Calculated properties

monoclinic ReFeLaO6 (C2/c) by r2SCAN -> volume of the unit cell 463.3 Å³, number of atoms in the cell 36, volume per atom 12.87 Å³
rhombohedral InPd3NiGd (R3m) by PBEsol -> volume of the unit cell (hexagonal axes, 18 atoms) 301.5 Å³, volume per atom 16.75 Å³
AuCu3-type YSn3 (Pm-3m) by PBEsol -> volume of the unit cell (Z = 1) 100.2 Å³
rhombohedral Al4Cd2S7O (R3m) by MACE-MPA-0 (machine-learned potential) -> volume of the unit cell (hexagonal axes) 776.5 Å³, number of formula units Z 3
CdHg5S6 (P31m) by PBEsol -> volume of the unit cell 304.4 Å³, number of atoms in the cell 12
orthorhombic Bi2OSe2 (Cmc21) by r2SCAN -> volume of the unit cell (Z = 4) 502.5 Å³, volume per atom 25.13 Å³
GaSc2BN4 (P3m1) by PET-OMAD-S (machine-learned potential) -> volume of the unit cell 92.25 Å³, number of atoms in the cell 8
orthorhombic Ag4CaP2 (Cmmm) by r2SCAN+D3(BJ)-ATM -> volume of the unit cell (14 atoms) 253.3 Å³